First-principles data

## Sr3LaBi4Cu2O12 (P1)
r2SCAN+rVV10 results
bulk modulus K: 62 GPa

## monoclinic SmYNBr3 (C2/m, no. 12)
r2SCAN+rVV10 results
electron effective mass m*: 1.40 m₀

## V4O7 (P-1)
r2SCAN+U results
vibrational Helmholtz energy A_vib at 50 K: 72 meV atom⁻¹
vibrational Helmholtz energy A_vib at 100 K: 71 meV atom⁻¹
vibrational Helmholtz energy A_vib at 200 K: 65 meV atom⁻¹
vibrational Helmholtz energy A_vib at 298 K: 53 meV atom⁻¹
vibrational Helmholtz energy A_vib at 600 K: -21 meV atom⁻¹
vibrational Helmholtz energy A_vib at 1000 K: -174 meV atom⁻¹

## film of I4/mcm CoSn2(100) on P-4m2 Ga2AsP(100) [zincblende (110)]
r2SCAN+rVV10 results
remark: this method failed a lab check: work of separation
W_sep: 0.81 J/m^2